Computed values

We ran GGA-PBEsol on Nb4Ti2C3 (P-3m1) and found that its volume of the unit cell is 120.8 Å³ and its number of atoms in the cell is 9.

When Cu2Se3 (Cmc21) is calculated with HSE06+D3, the volume of the unit cell is 387.0 Å³, the number of formula units Z is 4 and the volume per atom is 19.35 Å³.

When zinc-blende InSb (F-43m) is calculated with DFT-LDA, the volume of the unit cell (8 atoms) is 269.6 Å³.

We ran r²SCAN on Bi2ZnMgBa (P2/m) and found that its volume of the unit cell is 326.6 Å³, its number of atoms in the cell is 10 and its volume per atom is 32.66 Å³.

When CuPdCa2As2 (P-6m2) is calculated with r²SCAN, the volume of the unit cell is 124.4 Å³, the number of formula units Z is 1 and the volume per atom is 20.74 Å³.

When Al2GaScN4 (Pm) is calculated with BLYP, the volume of the unit cell is 98.34 Å³, the number of formula units Z is 1 and the volume per atom is 12.29 Å³.

We ran r²SCAN+rVV10 on SnPtLa (F-43m) and found that its volume of the unit cell (Z = 4) is 319.0 Å³.

We ran r²SCAN+U+rVV10 on CoO3H3 (P212121) and found that its volume of the unit cell is 178.1 Å³ and its number of atoms in the cell is 28.

When Rh6EuSi4 (P-6m2) is calculated with PBE+U, the volume of the unit cell is 164.2 Å³, the number of atoms in the cell is 11 and the volume per atom is 14.93 Å³.

We ran HSE on CsClF6 (R-3) and found that its volume of the unit cell (hexagonal axes, Z = 3) is 438.4 Å³ and its volume per atom is 18.27 Å³.

We ran HSE on VNbTa2O10 (P-4m2) and found that its volume of the unit cell (14 atoms) is 190.9 Å³.

When GaPa2 (I4/mcm) is calculated with GGA-PBE, the volume of the unit cell (12 atoms) is 280.4 Å³ and the volume per atom is 23.37 Å³.

We ran GGA-PBEsol on Cu2NiSn (P4/nmm) and found that its volume of the unit cell (Z = 2) is 106.4 Å³.

When HfZr3 (P63/mmc) is calculated with r²SCAN, the volume of the unit cell (8 atoms) is 185.8 Å³.

When Ge7S3Se4 (R3m) is calculated with HSE, the volume of the unit cell (hexagonal axes, 42 atoms) is 939.3 Å³.

When ZrK2As2S6 (P-3) is calculated with r²SCAN+rVV10, the volume of the unit cell is 279.6 Å³, the number of atoms in the cell is 11 and the volume per atom is 25.42 Å³.

We ran r²SCAN on Cs2CaSe2O6 (R-3m) and found that its volume of the unit cell (hexagonal axes) is 636.6 Å³ and its number of formula units Z is 3.

When C4H6N2Te2Ge (Pmmn) is calculated with r²SCAN+D3(BJ), the volume of the unit cell (30 atoms) is 493.2 Å³.

We ran GGA-PBE on Mg2Na2CO (R3m) and found that its volume of the unit cell (hexagonal axes) is 288.2 Å³ and its number of formula units Z is 3.

We ran r²SCAN+rVV10 on MgMnS2 (P-6m2) and found that its volume of the unit cell (Z = 2) is 138.5 Å³.

We ran r²SCAN on Cd3RhY10 (P63/mmc) and found that its volume of the unit cell is 797.7 Å³ and its number of atoms in the cell is 28.

When BeWO4 (beryllium tungstate) (F-43m) is calculated with DFT-LDA, the volume of the unit cell is 464.2 Å³, the number of atoms in the cell is 24 and the volume per atom is 19.34 Å³.

We ran r²SCAN on Zr7NiSi8 (Pm) and found that its volume of the unit cell is 276.2 Å³, its number of atoms in the cell is 16 and its volume per atom is 17.26 Å³.

We ran GGA-PBEsol on BeNaCsF4 (P63) and found that its volume of the unit cell (14 atoms) is 248.4 Å³.